Computed values

## AsSI in #156
PET-OMat-S+D3(BJ) (machine-learned potential) results
unit-cell volume: 78.93 Å³
number of atoms in the cell: 3
volume per atom: 26.31 Å³

## SrSnWO6 in #149
r2SCAN meta-GGA results
unit cell volume: 130.5 Å³
number of formula units Z: 1

## Zn3InAlSe6 in #146
r2SCAN meta-GGA results
cell volume V (hexagonal axes, Z = 3): 818.4 Å³
volume per atom: 24.80 Å³

## KEuS2 in #166
r²SCAN+rVV10 results
conventional cell volume (hexagonal axes, 12 atoms): 322.4 Å³
volume per atom: 26.87 Å³